Simulation summary

When Rb₃ClI₂ in Immm, no. 71 is calculated with r2SCAN+D3(BJ)-ATM, the volume of the conventional unit cell (12 atoms) is 535.2 Å³.

We ran r2SCAN+D3(BJ)-ATM on SbI₃Cl₅F₃ in P1, no. 1 and found that its unit cell volume is 364.0 Å³ and its number of formula units Z is 1.

We ran r2SCAN meta-GGA on AlAg₈ in I4/mmm, no. 139 and found that its unit cell volume is 306.2 Å³ and its number of formula units Z is 2.

When SnGeSi₄ in P3m1, no. 156 is calculated with PET-OMat-S (machine-learned potential), the cell volume is 139.6 Å³, the number of atoms in the cell is 6 and the volume per atom is 23.26 Å³.

When Ni₄SiGe₃ in Pm, no. 6 is calculated with DFT (PBE), the unit cell volume is 106.8 Å³ and the number of formula units Z is 1.

We ran r2SCAN meta-GGA on BeLiP in P6̄m2, no. 187 and found that its cell volume V is 37.56 Å³ and its number of atoms in the cell is 3.

We ran HSE06 hybrid DFT on ordered Hf₁.₅Zr₀.₅O in Imma, no. 74 and found that its cell volume is 373.4 Å³, its number of atoms in the cell is 24 and its volume per atom is 15.56 Å³.

When full-Heusler SnMnNi₂ is calculated with r2SCAN meta-GGA, the conventional cell volume (16 atoms) is 218.1 Å³.

When Np(IO3)4 in P42/n is calculated with r2SCAN+rVV10, the unit cell volume is 505.6 Å³ and the number of atoms in the cell is 34.

We ran PET-MAD-S 1.6 (machine-learned potential) on Mg₃AuRh₄ in I4/mmm, no. 139 and found that its volume of the conventional unit cell is 476.3 Å³ and its number of atoms in the cell is 32.

We ran r2SCAN+rVV10 on Zr2TiC3 in I4/mmm and found that its cell volume is 145.6 Å³, its number of atoms in the cell is 12 and its volume per atom is 12.13 Å³.

We ran vdW-DF-cx on Zn₂P₂Se₆ in R3̄, no. 148 and found that its volume of the unit cell (hexagonal axes) is 670.5 Å³, its number of formula units Z is 3 and its volume per atom is 22.35 Å³.

When Mg(HSeO3)2 in P21/c is calculated with r2SCAN meta-GGA, the volume of the conventional unit cell (Z = 2) is 265.5 Å³.

When Al₃MgBa in F222, no. 22 is calculated with BEEF-vdW, the unit cell volume (Z = 4) is 501.9 Å³.

We ran OFR2 on GaMg₃N in Pm3̄m, no. 221 and found that its unit cell volume (5 atoms) is 76.07 Å³.

We ran DFT (PBE) on ZrCs₂Te₂S in Cmcm, no. 63 and found that its volume of the unit cell is 1060 Å³, its number of atoms in the cell is 24 and its volume per atom is 44.16 Å³.